Computed values

With GW (G₀W₀@r2SCAN), we obtain for tetragonal Mg2SeTe (space group I-42d) ((100) in-plane biaxial strain of -1.5%) a calculated band gap of 3.98 eV.